First-principles data

[r2SCAN+rVV10 with HSE06 band edges] tetragonal Cu2ZnGeS4(110)/tetragonal HgCdTe2(112) [zincblende (110)] interface: valence band step from HgCdTe2 to Cu2ZnGeS4 = -0.312 eV, conduction band step from HgCdTe2 to Cu2ZnGeS4 = 0.917 eV
[r2SCAN+rVV10 with HSE06 band edges] cubic GaSb(100)/cubic LaP(100) interface: valence band step from LaP to GaSb = 0.587 eV, conduction band step from LaP to GaSb = 1.13 eV
[r2SCAN+rVV10 with dielectric-dependent hybrid r2SCAN band edges] tetragonal CdSnP2(100)/tetragonal InGaP2(001) [zincblende (100)] interface, coincidence cell 4 (remark: not checked against measurements): valence band step from InGaP2 to CdSnP2 = 0.04 eV, conduction band step from InGaP2 to CdSnP2 = -0.57 eV
[r2SCAN+rVV10 with HSE06 band edges] cubic ZnGa2O4(100)/B1 MgO(100) interface: valence band step from MgO to ZnGa2O4 = -1.95 eV, conduction band step from MgO to ZnGa2O4 = -4.23 eV